ordered MgTe0.2Se0.8 (I-4m2), Mg(i) migration, ion charge: 2, path: the easiest that leads in all three directions / r²SCAN+rVV10 on a learned potential's paths / 3D migration barrier 1.11 eV